Simulation summary

| Crystal | Symmetry | Case | Theory | Result |
|---|---|---|---|---|
| Y1.792La0.208O3 | Ia-3 | random alloy | r2SCAN | average Y–O nearest-neighbor distance 2.29 Å; average La–O nearest-neighbor distance 2.40 Å |
| Cu2CoCl5 | Cm, #8 | - | r²SCAN+U+rVV10 | total magnetic moment per atom 0.00 μB per atom |